First-principles data

Compound  Symmetry  System  Theory  Curie temperature TC from force-theorem exchange parameters [K]
Y2Co15Al2  R-3m  transition: Curie  PBE force theorem, Monte Carlo  857
GeMnNi  F-43m  transition: Curie  PBE force theorem, Monte Carlo  749